CoGaGeO$_5$ in Cc | r²SCAN+U | total moment μ$_{tot}$ 0.00 μB per formula unit
Ge3Se2Br2 in Pc | r²SCAN+rVV10 | total magnetic moment 0.00 μB/formula unit